Calculated properties

According to r²SCAN+U, T-phase bismuth ferrite has a cell volume V (5 atoms) of 66.30 Å³.
According to r²SCAN+rVV10, C6H6Cl6FeO9Ru2 in P-1 has a cell volume V of 924.8 Å³, a number of formula units Z of 2 and a volume per atom of 15.41 Å³.
According to PBEsol, cuprite-type silver oxide has a cell volume V (Z = 2) of 104.9 Å³.
According to PBEsol, UOs3B in Pm-3m has a cell volume V (5 atoms) of 72.10 Å³ and a volume per atom of 14.42 Å³.
At the PBE level, YSc₄Si₃ in Cmcm shows a cell volume V of 658.9 Å³, a number of atoms in the cell of 32 and a volume per atom of 20.59 Å³.
According to PBEsol, WMo₄ in R-3m has a cell volume V (hexagonal axes) of 237.4 Å³ and a number of formula units Z of 3.
According to r²SCAN, Ga5Al7O17 in Cm has a cell volume V (58 atoms) of 645.0 Å³ and a volume per atom of 11.12 Å³.
At the HSE06 level, LiCu₃ in Pm-3m shows a cell volume V of 48.65 Å³ and a number of formula units Z of 1.
At the PBEsol level, Ca₂EuLa₃Zn₃In₃ in Imm2 shows a cell volume V (24 atoms) of 648.8 Å³.
At the r²SCAN level, carlfriesite (CaTe₃O₈) shows a cell volume V (Z = 4) of 647.0 Å³.
According to r²SCAN+U, Na10Cu6MgO12 in Cm has a cell volume V (Z = 2) of 713.4 Å³.
According to SevenNet-0+D3(BJ) (machine-learned potential), Zn3SnSi2O9 in C2 has a cell volume V of 428.8 Å³, a number of formula units Z of 2 and a volume per atom of 14.29 Å³.
At the r²SCAN+D3(BJ) level, K2NaVO8 in I-42m shows a cell volume V (24 atoms) of 308.8 Å³.
According to r²SCAN, P2-sodium cobalt oxide has a cell volume V (Z = 2) of 74.62 Å³.
At the PBE level, SnSi₃ in P-4m2 shows a cell volume V of 95.47 Å³ and a number of formula units Z of 1.
According to PBEsol, Zn7InN2 in P4/mmm has a cell volume V (Z = 1) of 141.4 Å³.
At the PBE level, niobium carbide in F-43m shows a cell volume V (8 atoms) of 113.5 Å³.
According to LDA, rock-salt PbSe in Fm-3m has a cell volume V of 221.4 Å³ and a number of atoms in the cell of 8.
At the r²SCAN level, W₂FeB₂ in Immm shows a cell volume V (10 atoms) of 103.4 Å³ and a volume per atom of 10.34 Å³.
According to r²SCAN, Cr₂Be in I4/mcm has a cell volume V (Z = 4) of 142.8 Å³ and a volume per atom of 11.90 Å³.
At the r²SCAN level, CrSi₃ in P-1 shows a cell volume V (Z = 20) of 1110 Å³.
According to HSE06, IrPt₂Pd in P4/mmm has a cell volume V (Z = 1) of 59.09 Å³.
At the r²SCAN level, ordered Hf₀.₅Ti₀.₅O₂ in P2₁/m shows a cell volume V (12 atoms) of 128.6 Å³ and a volume per atom of 10.72 Å³.
At the r²SCAN+rVV10 level, Co₃ZrTa₂Te₄ in P3m1 shows a cell volume V of 232.1 Å³ and a number of atoms in the cell of 10.